First-principles data

At the DFT (r2SCAN) level, InCa2 (Pnma, orthorhombic) shows a plasma frequency ωp of 1.9 eV, an rms Fermi velocity of 0.27 ×10⁶ m/s, a total density of states at EF (spin up + spin down) of 0.57 per eV per atom, a λ of 0.32, a transport e-ph coupling strength (λtr) of 0.33 and a phonon energy ħω where cumulative λtr(ω) reaches λtr/2 of 7.9 meV.
At the DFT-PBEsol level, Ni6Zn2N (Fm-3m) (remark: without LO-TO splitting) shows a highest phonon wavenumber at q = 0 (without LO–TO splitting) of 636 cm^-1.
According to r2SCAN+rVV10, UMnTe3 (Cmcm, orthorhombic) has a volume magnetization μ0M of 0.58 T and a Fermi-level spin polarization of 94 %.
At the DFT (r2SCAN) level, quadruple perovskite Fe4Cu3ErO12 shows a TN (without 4f moments) of 611 K, a molecular-field ordering temperature without the contribution of the 4f moments of 848 K, a Weiss constant θ without 4f-electron moments of -888 K, a width of the magnon spectrum of 101 meV and a maximum magnon velocity v_max of 31 km/s.